Calculated properties

Task: estimate the r²SCAN result for orthorhombic Al5Pt3Y (Pnma).
Answer: mean atomic volume 17 Å³/atom

Q: What does r²SCAN give for trigonal Al3CuPd2 (P-3m1)?
A: The ε2 at 3 eV excluding the intraband (Drude) term is 13 and the ε2 at 5 eV excluding the intraband (Drude) term is 5.5.

Task: estimate the r2SCAN+SOC result for the (100) surface of AuCu3 (I4/mmm) (3.7 Å film) (remark: doubtful: it includes the strain energy of another functional's geometry).
Answer: specific surface energy 1.6 J m-2

Q: What does DFT-LDA give for rhombohedral CrTlF6 (R-3) (biaxial ε∥ = +0.75%, (0001) plane)?
A: The net magnetic moment μ is 0.4 μB per atom.

Q: What does r2SCAN+rVV10, for its lowest face give for rhombohedral Zr2Hf2CsN5 (R-3m)?
A: The work function Φ is 2.26 eV.

Q: What does PBE+D3 give for alpha-tin (Fd-3m)?
A: The G (polycrystalline average) is 21.5 GPa, the orientation-averaged Young's modulus is 54.4 GPa, the isotropic transverse contraction ratio is 0.269, the C11 is 58.9 GPa, the C12 is 29.4 GPa and the C13 is 29.4 GPa.
Measurements on Sn (Fd-3m) find a C11 of 69 GPa (semiconducting form) and a C12 of 29.3 GPa (gray tin). Measurements on Sn (I41/amd) find a Young's modulus of 55 GPa (polycrystal, rolled). Measurements on Sn (tetragonal, I41/amd) find a shear modulus of 20.38 GPa (polycrystal) and a Poisson's ratio of 0.33 (298 K).

Task: estimate the r²SCAN result for Cl on N's site in amorphous AlN (mean over sites, Fermi level at the valence band's top, against Cl2 molecules and N2 molecules) (remark: the same calculation in HSE06 failed its lab check in oxides; a learned potential made the glass).
Answer: defect formation energy (q = +2) -0.04 eV, defect formation energy (q = +1) 1.72 eV and defect formation energy (q = 0) 3.45 eV

Q: What does MS0 give for monoclinic Th3Te3H3IBr2 (Cm) (remark: doubtful)?
A: The electron effective mass m* is 1.34 m0.

Q: What does r²SCAN give for cubic RhMgLiH6 (P-43m)?
A: The mean atoms-in-molecules (AIM) charge on Li is 0.91 e, the mean atoms-in-molecules (AIM) charge on Mg is 1.71 e, the mean atoms-in-molecules (AIM) charge on Rh is -0.28 e and the mean atoms-in-molecules (AIM) charge on H is -0.39 e.

Q: What does r²SCAN give for amorphous Ti66N34 (remark: a learned potential made the glass)?
A: The density ρ is 4.799 g/cc, the mean coordination number is 10.57, the mean bond length is 2.616 Å and the formation energy is -1.150 eV atom⁻¹.

Q: What does MS-B86bl give for the orthorhombic AgAu (001) surface (Imma) (t_film = 12.1 Å) (remark: doubtful: it includes the strain energy of another functional's geometry)?
A: The specific surface energy is 1.0 J m-2.

Task: estimate the r2SCAN+rVV10 result for SnNb2O6 (100) [C2/c] with an AlN (11-20) [P63mc] overlayer.
Answer: separation work 1.02 J m-2, shortest interatomic distance across the interface 1.97 Å and interfacial dipole energy 1.25 eV